Computed values

compound; space group; method; remark; result
Ru3Co2Si5; R-3m; N12; another spin order may be lower; net magnetic moment 1.77 μB per formula unit
PbMg8Hg3Se12; P1; HSEsol; -; magnetic moment per formula unit 0.00 μB
ScCr8CoSi2; I4_1/amd, tetragonal; PBE; -; net moment 0.00 μB per formula unit
Tl2Te3; I4_1md, tetragonal; r2SCAN; -; magnetic moment 0.00 μB/formula unit
Ba2O(O2); C2/m, monoclinic; r2SCAN; -; total spin moment per formula unit 0.00 μB
Rb2Pb2Se3; I2_13, cubic; r²SCAN+rVV10; -; total spin moment 0.00 μB per formula unit
Cs2NaInBi2; Ibam; r²SCAN+rVV10; -; total magnetic moment 0.00 μB/formula unit
RhCo3; P6_3/mmc, hexagonal; MS-PBEl; -; total spin moment per formula unit 6.14 μB
Fe9Pt2Co; P4/mmm, tetragonal; PBE; another spin order may be lower; net moment 27.02 μB per formula unit
HgIrCl6; C2, monoclinic; r²SCAN+rVV10; -; total magnetic moment per formula unit 1.00 μB
ZrNbCo4; F-43m, cubic; r2SCAN; doubtful; magnetic moment 5.07 μB per formula unit
Ru4Co2PdNi; Amm2, orthorhombic; PBEsol; another spin order may be lower; magnetic moment 3.06 μB per formula unit